Computed values

At the r2SCAN+rVV10 level, orthorhombic AuLaSrTeSe2 (Cmcm) (remark: elastically unstable) shows a second-order elastic constant C11 of 101 GPa, a second-order elastic constant C12 of 30.3 GPa, a second-order elastic constant C13 of 13.9 GPa, a second-order elastic constant C22 of 55.4 GPa, a second-order elastic constant C23 of 25.6 GPa and a second-order elastic constant C33 of 73.2 GPa.
At the r2SCAN meta-GGA level, orthorhombic Ir2Mo (Pnma) shows a second-order elastic constant C44 of 195 GPa, a second-order elastic constant C55 of 194 GPa and a second-order elastic constant C66 of 203 GPa.
At the r2SCAN+rVV10 and r2SCAN level, monoclinic Cs2Hg3I8·H2O (Cm) shows a second-order elastic constant C44 of 4.4 GPa, a second-order elastic constant C55 of 5.1 GPa, a second-order elastic constant C66 of 7.3 GPa, a second-order elastic constant C15 of 1.3 GPa, a second-order elastic constant C25 of -2.4 GPa and a second-order elastic constant C35 of 0.9 GPa.
At the r2SCAN meta-GGA level, tetragonal Ga4Pd3IrLa2 (P-4m2) shows a second-order elastic constant C11 of 156 GPa, a second-order elastic constant C12 of 81.7 GPa, a second-order elastic constant C13 of 104 GPa, a second-order elastic constant C33 of 146 GPa, a second-order elastic constant C44 of 38.6 GPa and a second-order elastic constant C66 of 15.7 GPa.
According to r2SCAN meta-GGA, orthorhombic Ni3Sc2Si5 (Ibam) has a second-order elastic constant C44 of 94.4 GPa, a second-order elastic constant C55 of 63.5 GPa and a second-order elastic constant C66 of 87.5 GPa.
At the r2SCAN+U+rVV10 level, MnMo2F12 (P-1) shows a second-order elastic constant C45 of 3.2 GPa, a second-order elastic constant C46 of 0.1 GPa and a second-order elastic constant C56 of -4.1 GPa.
According to r2SCAN meta-GGA, BiIn2RuO8 (Cmmm) has a second-order elastic constant C44 of 43.7 GPa, a second-order elastic constant C55 of 91.7 GPa and a second-order elastic constant C66 of 25.8 GPa.
At the r2SCAN meta-GGA level, hexagonal PdBaO3 (P63cm) shows a second-order elastic constant C11 of 122 GPa, a second-order elastic constant C12 of 49.4 GPa, a second-order elastic constant C13 of 36.9 GPa, a second-order elastic constant C33 of 212 GPa and a second-order elastic constant C44 of 28.0 GPa.
According to r2SCAN meta-GGA, monoclinic NbTiSc2N4 (P2/m) has a second-order elastic constant C11 of 491 GPa, a second-order elastic constant C12 of 139 GPa, a second-order elastic constant C13 of 153 GPa, a second-order elastic constant C22 of 493 GPa, a second-order elastic constant C23 of 151 GPa and a second-order elastic constant C33 of 486 GPa.
At the r2SCAN meta-GGA level, La5GaAl2 (I4/mcm) shows a second-order elastic constant C11 of 84.9 GPa, a second-order elastic constant C12 of 21.3 GPa, a second-order elastic constant C13 of 32.0 GPa, a second-order elastic constant C33 of 49.8 GPa, a second-order elastic constant C44 of 23.4 GPa and a second-order elastic constant C66 of 21.7 GPa.
At the r2SCAN+rVV10 level, monoclinic Sn2Au3Te2 (C2/m) shows a second-order elastic constant C46 of 3.3 GPa.
According to r2SCAN meta-GGA, Ta3Nb7 (C2/m) has a second-order elastic constant C11 of 229 GPa, a second-order elastic constant C12 of 158 GPa, a second-order elastic constant C13 of 165 GPa, a second-order elastic constant C22 of 237 GPa, a second-order elastic constant C23 of 157 GPa and a second-order elastic constant C33 of 229 GPa.
At the r2SCAN+rVV10 level, triclinic C26H22N6 (P-1) shows a second-order elastic constant C44 of 9.4 GPa, a second-order elastic constant C55 of 8.5 GPa, a second-order elastic constant C66 of 11.8 GPa, a second-order elastic constant C14 of 2.7 GPa, a second-order elastic constant C15 of -0.9 GPa and a second-order elastic constant C16 of -3.1 GPa.
According to r2SCAN meta-GGA, monoclinic V6C5 (C2/m) has a second-order elastic constant C11 of 466 GPa, a second-order elastic constant C12 of 124 GPa, a second-order elastic constant C13 of 131 GPa, a second-order elastic constant C22 of 482 GPa, a second-order elastic constant C23 of 135 GPa and a second-order elastic constant C33 of 505 GPa.
According to r2SCAN meta-GGA, monoclinic RbSbO2 (C2/c) has a second-order elastic constant C11 of 47.0 GPa, a second-order elastic constant C12 of 18.1 GPa, a second-order elastic constant C13 of 31.3 GPa, a second-order elastic constant C22 of 21.4 GPa, a second-order elastic constant C23 of 21.2 GPa and a second-order elastic constant C33 of 95.0 GPa.
At the r2SCAN meta-GGA level, SrRhZn (P4/nmm) shows a second-order elastic constant C11 of 108 GPa, a second-order elastic constant C12 of 28.7 GPa, a second-order elastic constant C13 of 18.7 GPa, a second-order elastic constant C33 of 38.5 GPa, a second-order elastic constant C44 of 16.0 GPa and a second-order elastic constant C66 of 33.6 GPa.